Computed values

Within HSE06 + SOC, mobile holes (h⁺) in monoclinic Rb2PaF7 (C2/c) (remark: The holes are so heavy that they may hop rather than move in bands, which the calculation assumes) is found to have a Seebeck coefficient at 900 K and a carrier concentration of 1e+18 cm⁻³ of 813 uV/K, a Seebeck coefficient at 900 K and a carrier concentration of 1e+19 cm⁻³ of 615 uV/K, a Seebeck coefficient at 900 K and a carrier concentration of 1e+20 cm⁻³ of 416 uV/K and a Seebeck coefficient at 900 K and a carrier concentration of 1e+21 cm⁻³ of 216 uV/K.
Mobile holes (h⁺) in rhombohedral TlLuTe2 (R-3m) was studied in HSE06 + SOC, where its Seebeck coefficient at 900 K and a carrier concentration of 1e+18 cm⁻³ equals 346 uV/K, its Seebeck coefficient at 900 K and a carrier concentration of 1e+19 cm⁻³ equals 235 uV/K and its Seebeck coefficient at 900 K and a carrier concentration of 1e+20 cm⁻³ equals 90 uV/K.
Within HSE06 + SOC, mobile electrons in monoclinic ZrTi2O6 (Cm) is found to have a Seebeck coefficient at 900 K and a carrier concentration of 1e+18 cm⁻³ of -760 uV/K, a Seebeck coefficient at 900 K and a carrier concentration of 1e+19 cm⁻³ of -562 uV/K, a Seebeck coefficient at 900 K and a carrier concentration of 1e+20 cm⁻³ of -364 uV/K and a Seebeck coefficient at 900 K and a carrier concentration of 1e+21 cm⁻³ of -170 uV/K.
Electrons in SnTeSe4 (C2/m) was studied in HSE06 + SOC, where its Seebeck coefficient at 900 K and a carrier concentration of 1e+18 cm⁻³ equals -112 uV/K, its Seebeck coefficient at 900 K and a carrier concentration of 1e+19 cm⁻³ equals -287 uV/K, its Seebeck coefficient at 900 K and a carrier concentration of 1e+20 cm⁻³ equals -236 uV/K and its Seebeck coefficient at 900 K and a carrier concentration of 1e+21 cm⁻³ equals -84 uV/K.